According to DFT-r2SCAN, Zr2As2TeS (space group #44) has an average net Bader charge per Zr atom of 1.77 e, an average net Bader charge per As atom of -0.84 e, an average net Bader charge per Te atom of -0.74 e and an average net Bader charge per S atom of -1.12 e.
According to r2SCAN+rVV10, SrPb2Br6 (space group R-3m) has an average net Bader charge per Sr atom of 1.58 e, an average net Bader charge per Pb atom of 1.20 e and an average net Bader charge per Br atom of -0.66 e.
At the DFT-r2SCAN level, Al3PdCa3Ge2 (space group #189) shows an average net Bader charge per Ca atom of 1.33 e, an average net Bader charge per Pd atom of -2.48 e, an average net Bader charge per Al atom of 0.86 e and an average net Bader charge per Ge atom of -2.06 e.
According to DFT-r2SCAN, Ni3Ta2Si (space group #166) has an average net Bader charge per Ta atom of 1.02 e, an average net Bader charge per Ni atom of -0.61 e and an average net Bader charge per Si atom of -0.21 e.
According to r2SCAN+rVV10, Nb4SnSe8 (space group #12) has an average net Bader charge per Sn atom of 0.94 e, an average net Bader charge per Nb atom of 1.43 e and an average net Bader charge per Se atom of -0.83 e.
According to DFT-r2SCAN, Pd12Cu6Se (space group R-3) has an average net Bader charge per Pd atom of -0.12 e, an average net Bader charge per Cu atom of 0.26 e and an average net Bader charge per Se atom of -0.09 e.
At the DFT-r2SCAN level, IrNi4Co (space group #2) shows an average net Bader charge per Co atom of 0.34 e, an average net Bader charge per Ni atom of 0.07 e and an average net Bader charge per Ir atom of -0.61 e.
According to r2SCAN+U, PbMn2SnO8 (space group Cmmm) has an average net Bader charge per Pb atom of 2.25 e, an average net Bader charge per Mn atom of 2.06 e, an average net Bader charge per Sn atom of 2.62 e and an average net Bader charge per O atom of -1.12 e.